B2 AlGd (Pm-3m) by HSE06 → electronic density of states near the Fermi level (within about 0.2 eV) 0.249 states/eV per atom, spin polarization near the Fermi level 1.77 %, maximum spin magnetic moment on a single atom 6.934 μ_B
NaInAs (C2/m) by PBEsol → frequency of the lowest Γ-point optical mode (negative values denote imaginary frequencies) 61.81 1/cm
ZrMg₅ (P-1) by r2SCAN → volume-normalized absorption cross section of a small nanosphere in water (400–700 nm) 12 μm²/μm³, volume-normalized absorption cross section of a small nanosphere in water (700–1350 nm) 4.2 μm²/μm³
Ce4RhBr5 (C2/m) by r2SCAN+U → principal EFG component V_zz at the Rh site -17.8 ×10²¹ V/m², electric field gradient asymmetry η at the rhodium nucleus 0.45
GaZnNiLi (F-43m) by r2SCAN → CIE L* 74, colour parameter a* 7, colour coordinate b* 0.00, C*_ab 7
GaInO₂ (R-3m) by HSE06 (remark: without scattering by electrons, k-mesh untested; metallic, and in good metals electrons carry most of the heat; the lattice part leaves out scattering by electrons, so may be too high) → HSE06 lattice thermal conductivity in the a direction at 300 K from the phonon BTE 20.80 W/m-K, lattice thermal conductivity along the b axis at 300 K from the Boltzmann transport equation with HSE06 20.80 W/m-K, lattice thermal conductivity along the c axis at 300 K (BTE, HSE06) 12.12 W/m-K, Tr(κ_L)/3 of the isotope-pure crystal at 300 K from the phonon Boltzmann equation with HSE06 18.00 W/m-K, maximum directional lattice thermal conductivity κ_lat at T = 300 K (BTE with HSE06 force constants) 20.80 W/m-K
Cs2NaPCl6 (Fm-3m) by r2SCAN+rVV10 → principal EFG component V_zz at the Cs site 0.00 ×10²¹ V/m², principal EFG component V_zz at the Na site 0.00 ×10²¹ V/m², principal EFG component V_zz at the P site 0.00 ×10²¹ V/m², principal EFG component V_zz at the Cl site 15.2 ×10²¹ V/m², electric field gradient asymmetry η at the chlorine nucleus 0.00, modulus of the chlorine nuclear quadrupole coupling e²Qq/h 30.1 MHz
Ca2IrGa2 (C2/c) by r2SCAN → Ir 5d PDOS per atom integrated over occupied states 8.3, centroid of the occupied Ir 5d PDOS (E_F = 0) -2.37 eV, Ga 4s PDOS per atom integrated over occupied states 1.4, centroid of the occupied Ga 4s PDOS (E_F = 0) -6.41 eV, Ga 4p PDOS per atom integrated over occupied states 2.6, centroid of the occupied Ga 4p PDOS (E_F = 0) -2.49 eV
LiLu2CuSe4 (P2/m), (001) surface by r2SCAN+rVV10 → γ_surf 0.43 J/m²
Y2VRu3 (P63/mmc) by r2SCAN → intensity reflection coefficient at 450 nm 62 %, intensity reflection coefficient at 550 nm 60 %, intensity reflection coefficient at 633 nm 62 %, intensity reflection coefficient at 650 nm 62 %
Ba3Ta4O12 (Im-3m) by PBEsol → atomic volume 13.8 Å³/atom
WCo2 (P63/mmc) by r2SCAN + spin-orbit coupling → W orbital moment for magnetization along the a axis -0.030 μ_B
CoCuF₄ (Immm) by PBEsol → electronic density of states near the Fermi level (within about 0.4 eV) 0.819 states/eV per atom, spin polarization near the Fermi level -32.06 %, maximum spin magnetic moment on a single atom 2.805 μ_B
Ga₄CuPt (P4/mmm) by SOGGA → heat of formation -0.34 eV/atom
pyrochlore gadolinium ruthenate by r2SCAN → magnetic moment per atom 0.00 μ_B/atom
ScHfAu6 (Pmm2) by r2SCAN → Sc 3d PDOS per atom integrated over occupied states 1.9, centroid of the occupied Sc 3d PDOS (E_F = 0) -2.87 eV, Hf 5d PDOS per atom integrated over occupied states 3.1, centroid of the occupied Hf 5d PDOS (E_F = 0) -3.27 eV, Au 5d PDOS per atom integrated over occupied states 9.6, centroid of the occupied Au 5d PDOS (E_F = 0) -4.99 eV
TmPm₂Na₃Se₆ (C2/m) by r2SCAN+rVV10 → average electron effective mass 0.50 m0
CaAl2Si2 (P63/mmc) by r2SCAN → Ca-3d N(E_F) per eV per Ca atom 0.14, Al-3p N(E_F) per eV per Al atom 0.050, Si-3p N(E_F) per eV per Si atom 0.18
BiAgOSe (P4/nmm) by HSE06 → heat of formation -0.63 eV/atom
AlW₂V₃ (P4/mmm) by PBEsol+DMFT → largest long-lived d-shell local moment in the paramagnetic state 0.251 μ_B, maximum equal-time d-shell moment 1.871 μ_B, quasiparticle mass enhancement 1.222
HfZrRh2Sb2 (R3m) by PBEsol → elastic tensor component C13 106.2 GPa, elastic tensor component C33 251.2 GPa, elastic tensor component C44 67.42 GPa, Poisson's ratio (Hill) 0.305, isotropic aggregate V_P 5.017 km/s, speed of sound (shear waves, polycrystal) 2.659 km/s
HfTa5C4 (C2/m) by r2SCAN → ⟨V_Bader⟩(Hf) 10.3 Å³, ⟨V_Bader⟩(Ta) 14.9 Å³, ⟨V_Bader⟩(C) 11.6 Å³
Rb2Ge2O3 (I213) by r2SCAN → E_hull 54 meV per atom, atomisation energy per atom 4.11 eV/atom, ρ 4.25 g/cm^3
YB (R-3m) by r2SCAN+D4 → heat of formation -0.43 eV/atom